First-principles data

When actinium phosphide (AcP) in Fm-3m (temperature: 300) is calculated with derived from AMSET without the carriers' screening of phonons (r²SCAN's bands fitted to HSE06's, with spin-orbit coupling), and from the phonons' Boltzmann equation (r²SCAN+rVV10), the maximum n-type thermoelectric figure of merit at 600 K (κ_L scaled from 300 K) is 0.16.

When orthorhombic lithium gallium diselenide is calculated with derived from AMSET without the carriers' screening of phonons (r²SCAN's bands fitted to HSE06's, with spin-orbit coupling), and from the phonons' Boltzmann equation (r²SCAN), the maximum n-type thermoelectric figure of merit at 600 K (κ_L scaled from 300 K) is 0.0475.